## Sr5Si7 (strontium silicide) (P-62m)
r2SCAN results
volume-normalised absorption cross-section of a small spherical particle in water over 400–700 nm: 11 μm²/μm³
volume-normalised absorption cross-section of a small spherical particle in water over 700–1350 nm: 7.2 μm²/μm³

## BeCu2GeTe4 (I-4), p-type transport
HSE06 + SOC results
Seebeck coefficient α for a doping density of 1e+18/cm³ at room temperature: 407 μV/K
Seebeck coefficient α for a doping density of 1e+19/cm³ at room temperature: 215 μV/K
Seebeck coefficient α for a doping density of 1e+20/cm³ at room temperature: 88 μV/K
Seebeck coefficient α for a doping density of 1e+21/cm³ at room temperature: 30 μV/K

## Ta8N (P42/mnm)
PET-OMat-S (machine-learned potential) results
B_0: 208 GPa

## Nb-V-W compound Nb2V3W (R-3m)
r2SCAN results
formation energy: -0.09 eV/atom

## Au3O4 (P21/c), (010) surface, 13.6 Å film
r2SCAN results
surface energy: 0.91 J/m2

## CdGe2P4Zn (I-4), electron carriers
r²SCAN + SOC results
Seebeck coefficient α for a doping density of 1e+18/cm³ at room temperature: -392 μV/K
Seebeck coefficient α for a doping density of 1e+19/cm³ at room temperature: -206 μV/K
Seebeck coefficient α for a doping density of 1e+20/cm³ at room temperature: -79 μV/K
Seebeck coefficient α for a doping density of 1e+21/cm³ at room temperature: -53 μV/K

## Rb3Pu2Br8 (rubidium plutonium bromide) (C2/m)
r²SCAN+U results
centroid of the occupied Br 4p PDOS (E_F = 0): -4.12 eV

## Y-Ag-In compound YAgIn2 (I4/mmm)
r²SCAN, with independent particles results
film extinction coefficient at 365 nm: 2.83
film RI at 365 nm: 1.63

## scheelite gadolinium vanadate
r2SCAN results
S11 + S12 at 0 K: 3.82 1/TPa
compliance coefficient S13 (0 K): -1.85 1/TPa
compliance coefficient S33 (0 K): 6.55 1/TPa

## V-Cr-Al compound V3Cr8Al (P3m1)
r2SCAN results
reflectance dip wavelength: 630 nm
reflectance at the dip: 61 %

## KLiLa2Br8 (potassium lithium lanthanum bromide) (P2/m)
r²SCAN + SOC results
SOC-corrected r2SCAN band gap: 3.80 eV

## Co-Rh-Al compound Co2RhAl8 (Immm)
r2SCAN results
remark: metallic, and in good metals electrons carry most of the heat
Pugh's ratio B/G: 1.92
longitudinal sound velocity: 7.15 km s⁻¹
transverse sound velocity: 3.96 km s⁻¹
Debye velocity: 4.41 km s⁻¹
Debye temperature: 548 K
minimum lattice thermal conductivity κ_min: 1.5 W/m·K